Formula & Symmetry & Theory & Result \\
\hline
Ni6RhPt5 & Immm & r2SCAN & unit cell volume 312.2 Å³; number of formula units Z 2; volume per atom 13.01 Å³ \\
Ag$_2$CuAsS$_4$ & I$\bar{4}$, No. 82 & HSE06 & unit cell volume 341.3 Å³; number of formula units Z 2 \\